rock-salt RbBr in Fm-3m, electrons / HSE06 + spin-orbit coupling / maximum PF/τ at 300 K: 2.5 ×10¹⁰ W/(m K² s) / maximum PF/τ at 600 K: 7.0 ×10¹⁰ W/(m K² s) / maximum PF/τ at 900 K: 13 ×10¹⁰ W/(m K² s)
La2ScPt2 in P4/mbm / r²SCAN / electric field gradient V_zz at La: -8.66 ×10²¹ V/m² / EFG asymmetry parameter η at the La site: 0.10 / magnitude of C_Q(La): 43.1 MHz / position of the highest-frequency peak in the lanthanum NQR spectrum: 9.24 MHz / electric field gradient V_zz at Sc: 2.75 ×10²¹ V/m² / EFG asymmetry parameter η at the Sc site: 0.00
Sn2Au4MgCa in R-3m, no. 166 / r²SCAN / Fermi-level density of states g(E_F) in the presence of SOC: 0.31 per eV per atom
Mg3SrSiN4 in I41/a, no. 88, Eu_Sr defect / HSE06 / trap level E_t − E_v (+/0): 1.13 eV / trap depth E_c − E_t (+/0): 2.64 eV / trap level E_t − E_v (0/−): 3.74 eV / trap depth E_c − E_t (0/−): 0.02 eV
Rb4LiNp3O12 in Im-3m / r²SCAN / NN Np–O separation: 1.88 angstrom / NN Li–O separation: 2.43 angstrom / NN Rb–O separation: 3.04 angstrom
SrAt2 in P-3m1 / MN15-L / theoretical energy band gap: 3.02 eV
FeGeIrO6 in P-31c, no. 163 / r2SCAN+U / NN Ge–O separation: 1.89 angstrom / NN Ir–O separation: 1.95 angstrom / NN Fe–O separation: 2.05 angstrom
SnIrRuMn in F-43m, no. 216 / r²SCAN / ε′(633 nm): 6.5 / imaginary permittivity ε″ at 633 nm: 17
barium ethanedioate (BaC2O4) in P-1, no. 2 / r2SCAN + spin-orbit coupling / E_g (r2SCAN+SOC): 3.57 eV
CuSr2Ge2Si in Fmmm, no. 69 / r²SCAN / C44: 36.7 GPa / C55: 62.7 GPa / C66: 37.0 GPa
ZnRuCa4 in C2/c, no. 15 / r²SCAN / R(450 nm): 54 % / R(550 nm): 63 % / R(633 nm): 65 % / R(650 nm): 65 %
InAgSbSe4 in Imma, no. 74 / r2SCAN+rVV10 / average volume of silver atoms by Bader partitioning: 23.7 Å³ / average volume of indium atoms by Bader partitioning: 16.8 Å³ / average volume of antimony atoms by Bader partitioning: 20.6 Å³ / average volume of selenium atoms by Bader partitioning: 30.6 Å³
magnesium orthogermanate (Mg2GeO4) in Imma, no. 74, V_O defect, Wyckoff 8i, x = 0.22, y = 0.25, z = 0.0, growth conditions giving the defect its lowest formation energy / r2SCAN with HSE06 band edges / defect formation energy E^f for a mid-gap Fermi level: 1.63 eV
Ca2SrSbN in P4/mmm, no. 123, for T = 300 K / r²SCAN / κ_lat (a axis): 4.6 W/m·K / b-direction phonon thermal conductivity k_ph: 4.6 W/m·K / c-axis phonon thermal conductivity k_ph: 3.5 W/m·K
La5Si3 in I4/mcm, no. 140 / optB86b-vdW / ΔE_f: -0.63 eV atom⁻¹
Nb2Ru in I4/mcm / r2SCAN+rVV10 / mean density of states in a window of roughly ±0.2 eV centred on E_F: 0.977 states/eV per atom
YCu4In in F-43m / r²SCAN / volumetric mass density: 8.22 g/cm^3 / ΔE vs. competing phases: -28 meV per atom / cohesive energy per atom: 3.99 eV atom⁻¹ / density of states at the Fermi energy: 0.04 per eV per atom
Sr12Zn6In in Im-3 / r²SCAN / magnitude of C_Q(Zn): 10.6 MHz / position of the highest-frequency peak in the zinc NQR spectrum: 2.94 MHz / electric field gradient V_zz at In: 0.00 ×10²¹ V/m²
NpZnRbTe3 in Cmcm, no. 63 / r2SCAN+rVV10 / hole effective mass along the a axis: 0.21 m_0 / hole effective mass along the b axis: 3.6 m_0 / hole effective mass along [001]: 12 m_0
CuRuZr4 in Cmmm, no. 65 / r2SCAN+rVV10 / mean density of states in a window of roughly ±0.2 eV centred on E_F: 0.585 states/eV per atom
Ga2AuPdSr in P4/nmm, no. 129 / r²SCAN / partial DOS of Sr 4d states at E_F per eV and Sr atom: 0.52 / partial DOS of Pd 4d states at E_F per eV and Pd atom: 0.21 / partial DOS of Au 5d states at E_F per eV and Au atom: 0.10 / partial DOS of Ga 4s states at E_F per eV and Ga atom: 0.056 / partial DOS of Ga 4p states at E_F per eV and Ga atom: 0.60
TaInMn2O6 in R3, no. 146 / r2SCAN+U (remark: without LO-TO splitting) / highest Γ-point phonon frequency: 765 cm^-1
Mo3V3Si2 in Pmm2, no. 25 / r²SCAN / rigidity modulus: 139 GPa / E: 348 GPa / transverse contraction ratio: 0.26 / volumetric mass density: 7.54 g/cm^3 / bulk modulus (K): 239 GPa / universal elastic anisotropy (A_U): 0.08
Ti2LaCaO6 in P2, no. 3 / r2SCAN+U shifted to the HSE06 gap / theoretical absorption onset relative to the band gap: 0.23 eV / direct-transition absorption onset at α = 10 × 10⁴ cm⁻¹: 1.22 eV / ideal PCE at 0.5 μm absorber thickness (direct transitions only): 23.2 %